{"formula": "Nb3WMo6", "sg": "P2_1/m, #11", "xc": "DFT (r2SCAN)", "minimum distance between any two atoms [Å]": 2.720}
{"formula": "BaLa8Ir4", "sg": "C2/m, #12", "xc": "DFT (PBEsol)", "minimum distance between any two atoms [Å]": 2.838}